First-principles data

When trigonal Mg3CoMn6O16 in P3m1 is calculated with BEEF-vdW (remark: not the ground state), the unit-cell volume (26 atoms) is 274.5 Å³.

We ran r2SCAN on tetragonal CaPtP in I41md and found that its unit-cell volume (Z = 4) is 234.2 Å³ and its volume per atom is 19.52 Å³.

When cubic UNiSn in F-43m is calculated with r2SCAN, the unit-cell volume is 262.8 Å³, the number of atoms in the cell is 12 and the volume per atom is 21.90 Å³.

We ran r2SCAN on tetragonal CaY2InN in P4/mmm and found that its unit-cell volume is 113.0 Å³ and its number of formula units Z is 1.

When rhombohedral Sc4Ag2CuAl in R-3m is calculated with r2SCAN, the unit-cell volume (hexagonal axes) is 459.7 Å³ and the number of formula units Z is 3.

We ran MACE-MPA-0 (machine-learned potential) on tetragonal Al2BAs3 in I-4m2 and found that its unit-cell volume (12 atoms) is 241.6 Å³.

We ran r2SCAN on LiAl3H in P4/nmm and found that its unit-cell volume is 135.2 Å³, its number of atoms in the cell is 10 and its volume per atom is 13.52 Å³.

We ran PBEsol on monoclinic WAlO4 in P21/c and found that its unit-cell volume is 121.8 Å³, its number of atoms in the cell is 12 and its volume per atom is 10.15 Å³.

We ran r2SCAN, at 300 K with vibrations on β-gallium oxide and found that its unit-cell volume is 212.0 Å³ and its number of atoms in the cell is 20.

We ran HSE12s on trigonal Ti2VRh9 in P-3m1 and found that its unit-cell volume is 161.2 Å³ and its number of formula units Z is 1.

When Ga7P2As3Sb2 in R3m is calculated with r2SCAN, the unit-cell volume (hexagonal axes) is 995.2 Å³ and the number of atoms in the cell is 42.

We ran r2SCAN on NaLi2PH2 in Pmc21 and found that its unit-cell volume (12 atoms) is 156.7 Å³.

We ran SevenNet-0 (machine-learned potential) on monoclinic In2Al2NAs3 in Pm and found that its unit-cell volume is 172.9 Å³ and its number of atoms in the cell is 8.

We ran MACE-MPA-0 (machine-learned potential) on In3Ga in Fmmm and found that its unit-cell volume is 402.3 Å³ and its number of formula units Z is 4.

We ran r2SCANh on cubic CdO2 in Pa-3 and found that its unit-cell volume is 148.6 Å³ and its number of formula units Z is 4.

We ran r2SCAN on tetragonal Hf24Ge7SiO64 in P-42m and found that its unit-cell volume is 1035 Å³, its number of formula units Z is 1 and its volume per atom is 10.78 Å³.

We ran r2SCAN on Mg2TiHg in P4/mmm and found that its unit-cell volume (4 atoms) is 76.37 Å³ and its volume per atom is 19.09 Å³.

When hexagonal Ca2Ni12P7 in P-6 is calculated with r2SCAN, the unit-cell volume is 256.4 Å³ and the number of atoms in the cell is 21.

When hexagonal Pd4GeSi in P-6m2 is calculated with MACE-MPA-0 (machine-learned potential), the unit-cell volume is 89.22 Å³ and the number of formula units Z is 1.

We ran PBEsol on Co2PdNi3 in P3m1 and found that its unit-cell volume (6 atoms) is 67.37 Å³.

When BaTiO3 in I4/m is calculated with MACE-MPA-0 (machine-learned potential), the unit-cell volume is 630.8 Å³, the number of atoms in the cell is 40 and the volume per atom is 15.77 Å³.

When TiW2S2Se4 in P3m1 is calculated with r2SCAN+D3(BJ), the unit-cell volume (Z = 1) is 185.1 Å³ and the volume per atom is 20.57 Å³.

When rutile-type PdF2 in P42/mnm is calculated with PET-MAD-S 1.6 (machine-learned potential), the unit-cell volume is 80.57 Å³, the number of formula units Z is 2 and the volume per atom is 13.43 Å³.

When Ti3GeN2 in P63/mmc is calculated with r2SCAN, the unit-cell volume (12 atoms) is 139.2 Å³.

We ran LDA on tetragonal WRuNi2 in I4/mmm and found that its unit-cell volume (8 atoms) is 96.61 Å³.

When trigonal Pt2Rh in P-3m1 is calculated with LDA, the unit-cell volume is 43.00 Å³ and the number of formula units Z is 1.

We ran LDA on tetragonal CaMnSn in P4/nmm (remark: not the ground state) and found that its unit-cell volume (Z = 2) is 138.8 Å³.

When rhombohedral LiOsF6 in R-3 is calculated with r2SCAN (remark: doubtful: two programs disagree under PBEsol), the unit-cell volume (hexagonal axes) is 293.0 Å³ and the number of atoms in the cell is 24.

We ran PET-MAD-S 1.6 (machine-learned potential) on ferroelectric lithium niobate in R3c and found that its unit-cell volume (hexagonal axes) is 315.8 Å³, its number of atoms in the cell is 30 and its volume per atom is 10.53 Å³.

When Pb2BiI in R-3m is calculated with PBEsol, the unit-cell volume (hexagonal axes) is 429.1 Å³, the number of formula units Z is 3 and the volume per atom is 35.76 Å³.

When tetragonal Hf2GeSiO8 in I-4 is calculated with SevenNet-0 (machine-learned potential), the unit-cell volume is 244.5 Å³ and the number of formula units Z is 2.

We ran PET-OMAD-S (machine-learned potential) on monoclinic ordered In0.4Ga0.4Al0.2Sb in C2 and found that its unit-cell volume is 619.8 Å³ and its number of atoms in the cell is 20.